Computed values

According to DFT (PBEsol), AgCuIn2S4 (I-42m) has a cell volume V (16 atoms) of 355.5 Å³. At the r2SCAN meta-GGA level, Zr2TaIn (P4/mmm) shows a cell volume V (4 atoms) of 85.28 Å³. At the DFT (PBE) level, Ba2HfO4 (I4/mmm) shows a cell volume V of 239.3 Å³ and a number of atoms in the cell of 14. At the r2SCAN meta-GGA level, ThRu4As12 (Im-3) shows a cell volume V of 620.8 Å³ and a number of atoms in the cell of 34. At the PET-MAD-S 1.6+D3(BJ) (machine-learned potential) level, Ca3NCl3 (Pm-3m) shows a cell volume V of 152.8 Å³, a number of formula units Z of 1 and a volume per atom of 21.83 Å³. According to r2SCAN meta-GGA, ZrO (P4/nmm) has a cell volume V (Z = 2) of 51.44 Å³. At the r2SCAN+SOC level, TiRh2Cu (P4/mmm) shows a cell volume V (Z = 1) of 53.76 Å³. At the DFT-LDA level, Ni2NCl (P-4m2) shows a cell volume V (Z = 1) of 47.84 Å³. According to MACE-MPA-0 (machine-learned potential), ZrNiGe2Si2 (C2) has a cell volume V (Z = 2) of 190.2 Å³ and a volume per atom of 15.85 Å³. According to r2SCAN+rVV10, K4CrAsP2 (I4/m) has a cell volume V (Z = 4) of 872.3 Å³ and a volume per atom of 27.26 Å³. At the DFT (PBEsol) level, CSi5N8 (I-4) shows a cell volume V of 250.1 Å³ and a number of atoms in the cell of 28. At the DFT (PBEsol) level, BaPbTi2O6 (Pmm2) shows a cell volume V (10 atoms) of 126.4 Å³ and a volume per atom of 12.64 Å³.